First-principles data

With r²SCAN, we obtain for Rh6FeCr (space group P4/mmm) (remark: metallic, and in good metals electrons carry most of the heat) a Pugh's ratio B/G of 1.78, a longitudinal sound velocity of 6.11 km s⁻¹, a shear sound velocity of 3.46 km s⁻¹, a mean sound velocity v_m of 3.85 km s⁻¹, a Debye temperature θ_D of 481 K and an amorphous limit of the lattice thermal conductivity of 1.3 W/m-K.